DFT results

Crystal, Space group, System, Functional, Remark, Result
film of Ni3Si(100) [Pm-3m] on CaMg2N2(10-11) [P-3m1], -, -, r2SCAN+rVV10 with HSE06 band edges, this method failed a lab check: a barrier's change between two metals on one substrate, electron barrier 1.73 eV; hole barrier 1.57 eV
cubic Sr6GeO8, Fm-3m, -, r2SCAN meta-GGA, -, mean Bader charge (Sr) 1.55 e; mean Bader charge (Ge) 2.37 e; mean Bader charge (O) -1.46 e
rhombohedral LaPdAuZn, R3m, -, r2SCAN meta-GGA, -, "electrons per atom (filled shells, La 5d) 2.2; band centre from the Fermi level (filled shells, La 5d) -2.67 eV; electrons per atom (filled shells, La 4f) 0.2; band centre from the Fermi level (filled shells, La 4f) -2.38 eV; electrons per atom (filled shells, Pd 4d) 9.4; band centre from the Fermi level (filled shells, Pd 4d) -3.19 eV"
tetragonal SrCo2Ga2, I4/mmm, -, r2SCAN meta-GGA, -, plasma frequency 0.75 eV; rms Fermi velocity 2.38 ×10⁵ m/s; resistivity times mean free path 215 ×10⁻¹⁶ Ω m²; lowest plasma frequency 0.62 eV; highest plasma frequency 0.81 eV; resistivity times mean free path along best axis 186 ×10⁻¹⁶ Ω m²
C6H14Cl4CoN2, P21/c, -, r2SCAN+D3(BJ), -, lattice constant a 9.347 Å; lattice constant b 6.663 Å; lattice constant c 18.14 Å; density 1.855 g/cm³; mean distance to the nearest neighbour 1.295 Å; β of the conventional cell 93.32 °
triclinic SrSbS4, P-1, +3% biaxial strain in the (001) plane, MACE-MPA-0 (machine-learned potential), -, volume 28.0 Å³ per atom
monoclinic ScVWO7, P21/c, -, r2SCAN+rVV10, -, density 5.23 g/cm³; energy above competing phases 34 meV/atom; cohesive energy 6.56 eV/atom
TiRhIr6, Fm-3m, -, r2SCAN meta-GGA, -, mean Bader basin volume (Ti) 8.3 Å³; mean Bader basin volume (Rh) 12.8 Å³; mean Bader basin volume (Ir) 15.4 Å³